Computed values

## Ca$_2$Mg$_3$In$_5$ intermetallic (Ibam, No. 72)
r2SCAN results
plasma frequency: 3.61 eV
rms Fermi velocity: 7.15 ×10⁵ m/s
resistivity times mean free path: 28.6 ×10⁻¹⁶ Ω m²
lowest plasma frequency: 1.96 eV
highest plasma frequency: 4.33 eV
resistivity times mean free path along best axis: 20.8 ×10⁻¹⁶ Ω m²

## KBi(NO3)Cl3 (P21/c)
r2SCAN results
elastic constant (C11): 31.5 GPa
elastic constant (C12): 14.0 GPa
elastic constant (C13): 11.1 GPa
elastic constant (C22): 25.5 GPa
elastic constant (C23): 15.7 GPa
elastic constant (C33): 40.6 GPa

## rubidium hydrogen sulfide (P2$_1$/m, No. 11), in the KHS lattice
HSE06 results
calculated smallest direct gap: 4.578 eV

## BaOsO3 (Pm-3m)
r2SCAN results
nearest neighbours (Os–O): 2.01 Å
nearest neighbours (Ba–O): 2.85 Å

## copper indium tungsten oxide (CuInW$_2$O$_8$) (C2/c, No. 15)
r2SCAN results
vibrational free energy (50 K): 68 meV/atom
vibrational free energy (100 K): 66 meV/atom
vibrational free energy (200 K): 56 meV/atom
vibrational free energy (298 K): 38 meV/atom
vibrational free energy (600 K): -51 meV/atom
vibrational free energy (1000 K): -224 meV/atom

## silicon(IV) selenide (P2$_1$/c, No. 14), N dopant on a Se site (NSe), 4e site (0.42, 0.17, 0.4)
r2SCAN+rVV10 with HSE06 band edges results
remark: further charges may be stable
emission width at 300 K (electron capture at charge 0): 0.31 eV

## magnesium indium telluride (I$\bar{4}$, No. 82)
r2SCAN+rVV10 results
nearest neighbours (In–Te): 2.80 Å
nearest neighbours (Mg–Te): 2.80 Å

## CoAl(110) deposited on CrB-type TaB(101)
r2SCAN+rVV10 results
work of separation: 4.07 J/m²
work of adhesion (at most twice the metal's surface energy): 4.07 J/m²
contact angle: 59 degrees
spacing: 1.68 Å

## americium oxide (Am$_9$O$_{16}$) (P$\bar{1}$, No. 2)
r2SCAN results
states at Fermi level with spin-orbit coupling: 0.57 per eV per atom

## zirconium titanium carbide (Zr$_2$TiC$_3$) (P$\bar{3}$m1, No. 164)
r2SCAN results
nearest neighbours (Ti–C): 2.24 Å
nearest neighbours (Zr–C): 2.33 Å

## Ba2Ag5Ge3 (P-4m2)
r2SCAN results
states at the Fermi level: 0.35 per eV per atom

## olivine Er$_2$S$_4$Zn
HSE06 results
remark: 4f levels left out
calculated least direct gap: 3.35 eV

## Y4Au5In (P4/mmm)
r2SCAN results
width of hyperbolic range: 0.00 eV
mean interband ε2 from 800 to 2500 nm: 39

## O$_8$P$_2$PtTl (R$\bar{3}$, No. 148)
r2SCAN results
magnetisation: 0.072 T
spin polarisation at Fermi level: -58 %

## K2UO4 (I4/mmm), (001) surface, 13.2 Å film
PBEsol+SOC results
surface ionization energy: 3.4 eV

## FO$_{17}$Pr$_5$Se$_3$Si$_2$ (P$\bar{1}$, No. 2)
r2SCAN results
mean Bader charge (Pr): 2.33 e
mean Bader charge (Si): 3.30 e
mean Bader charge (Se): 2.07 e
mean Bader charge (O): -1.39 e
mean Bader charge (F): -0.82 e

## Nb$_2$Ir$_2$GaBi intermetallic (I$\bar{4}$2d, No. 122), in the Nb$_2$Co$_2$GaBi lattice
HSE12s results
calculated smallest direct gap: 1.070 eV
hole mass (harmonic mean over directions): 0.427 m_e
shear modulus (Hill average): 98.43 GPa
Young's modulus (Hill average): 270.5 GPa
elastic constant C11: 473.9 GPa
elastic constant C12: 300.7 GPa

## t-zirconium oxide
r2SCAN results
shear modulus: 71 GPa
Young's modulus: 188 GPa
experimental value: Young's modulus 200 GPa (tetragonal (Y-TZP), ceramic, yttria-stabilised); ZrO2 (monoclinic, P21/c): shear modulus 96.3 GPa (polycrystal, 298 K)

## hafnium platinum nickel silicide (Hf$_2$PtNiSi$_2$) (R3m, No. 160), (11$\bar{2}$0) face, film 8.3 angstroms in thickness
r2SCAN+rVV10 results
surface ionization energy: 4.2 eV

## As$_2$CsSe$_3$ (Pnma, No. 62), Sb dopant on a Se site (SbSe), Wyckoff position 4c at (0.09, 0.25, 0.59)
HSE06 results
remark: further charges may be stable
transition level above valence band (+2/+1): 0.45 eV
transition level below conduction band (+2/+1): 1.63 eV
transition level above valence band (+1/-1): 0.97 eV
transition level below conduction band (+1/-1): 1.11 eV

## bismuth scandium selenide (BiSc$_6$Se$_3$) (P2$_1$/m, No. 11)
r2SCAN results
electrons per atom (filled shells, Se 4p): 4.7
band centre from the Fermi level (filled shells, Se 4p): -5.09 eV

## C$_4$NaNi$_3$O$_{12}$ (R32, No. 155)
r2SCAN+U results
nearest neighbours (C–O): 1.27 Å
nearest neighbours (Ni–O): 1.99 Å
nearest neighbours (Na–O): 2.39 Å

## monoclinic tungstic oxide (P2$_1$/c, No. 14), under uniaxial strain of -3% in the [100] direction, other dimensions fixed
PET-OMat-S (machine-learned potential) results
lowest optical phonon at the zone centre (negative if imaginary): 34.48 cm⁻¹

## SrBi2Nb2O9 (Cmc21)
r2SCAN results
remark: signs depend on the cell's orientation
piezoelectric strain coefficient (d15): 26.5 pC/N
piezoelectric strain coefficient (d24): 115 pC/N
piezoelectric strain coefficient (d31): -4.5 pC/N
piezoelectric strain coefficient (d32): 13.1 pC/N
piezoelectric strain coefficient (d33): 30.4 pC/N